DFT results

At the DFT-r2SCAN level, orthorhombic HfMoVN3 (space group Imm2) shows a cell volume (12 atoms) of 123.2 Å³. At the r2SCAN+U level, rhombohedral ZnSnMo2O6 (space group R3) shows a unit cell volume (hexagonal axes, 30 atoms) of 356.7 Å³. At the DFT-PBE level, tetragonal CaNi2GaSi (space group I4mm) shows a unit cell volume (10 atoms) of 163.6 Å³ and a volume per atom of 16.36 Å³. At the DFT (LDA) level, cubic TiCu2Ir (space group Fm-3m) shows a unit cell volume of 202.8 Å³, a number of atoms in the cell of 16 and a volume per atom of 12.67 Å³. According to DFT-r2SCAN, tetragonal Ti2Ag2NiCuZn2 (space group P-4m2) has a cell volume (8 atoms) of 115.5 Å³ and a volume per atom of 14.43 Å³. At the HSE06+D3(BJ) level, monoclinic tetrafluorosilane (SiF4) (space group C2/c) shows a cell volume (Z = 4) of 300.9 Å³. At the DFT-r2SCAN level, monoclinic Au2TaF3 (space group C2/c) shows a cell volume of 1952 Å³ and a number of atoms in the cell of 120. According to rVV10, monoclinic BiSbSeTe2 (space group P2/m) has a unit cell volume (10 atoms) of 331.5 Å³ and a volume per atom of 33.15 Å³. At the optPBE-vdW level, rhombohedral LaPtAl4Ge2 (space group R-3m) shows a cell volume V (hexagonal axes, 24 atoms) of 501.7 Å³. At the N12 level, tetragonal CdAc2O4 (space group I4/mmm) shows a unit cell volume (Z = 2) of 231.2 Å³ and a volume per atom of 16.51 Å³. At the DFT-HSE06 level, orthorhombic CsRbMg4Hg4As6 (space group Fmmm) shows a unit cell volume of 1739 Å³, a number of formula units Z of 4 and a volume per atom of 27.18 Å³. At the r2SCAN+rVV10 level, monoclinic CuAu2GeP2 (space group P21/c) shows a volume of the unit cell of 865.4 Å³ and a number of formula units Z of 8. At the PET-OMAD-S (machine-learned potential) level, Si4Ge3C (space group P-43m) shows a unit cell volume (Z = 1) of 143.3 Å³. According to DFT (LDA), tetragonal AgInCl4 (space group I-4) has a cell volume V of 309.1 Å³ and a number of atoms in the cell of 12. At the DFT-r2SCAN level, orthorhombic zirconium digermanide (ZrGe2) (space group Cmcm) shows a cell volume (Z = 4) of 219.1 Å³. At the DFT-r2SCAN level, TaMn4Fe3 (space group P-3m1) shows a cell volume (Z = 3) of 323.0 Å³. According to r2SCAN+rVV10, tetragonal MgSc3In2 (space group P4/mmm) has a volume of the unit cell of 133.2 Å³ and a number of atoms in the cell of 6. At the DFT-r2SCAN level, orthorhombic sodium trioxovanadate(V) (NaVO3) (space group Pnma) shows a volume of the unit cell (20 atoms) of 291.2 Å³. According to PBEsol+D3, KAuSeO6 (space group P312) has a volume of the conventional unit cell (9 atoms) of 130.8 Å³ and a volume per atom of 14.53 Å³. At the DFT-r2SCAN level, monoclinic MnZr4Se8 (space group C2/m) shows a volume of the conventional unit cell of 625.6 Å³ and a number of formula units Z of 2. According to DFT-HSE06, orthorhombic AuCuS (space group Cmcm) has a cell volume V (12 atoms) of 231.2 Å³. At the DFT-r2SCAN level, orthorhombic LaNiPtAl5 (space group Imm2) shows a unit cell volume of 286.1 Å³, a number of formula units Z of 2 and a volume per atom of 17.88 Å³. According to rVV10, rhombohedral vanadium disulfide (VS2) (space group R-3m) has a unit cell volume (hexagonal axes) of 162.4 Å³ and a number of atoms in the cell of 9. At the DFT-r2SCAN level, orthorhombic YZrZn10 (space group Pmmm) shows a unit cell volume (12 atoms) of 191.4 Å³.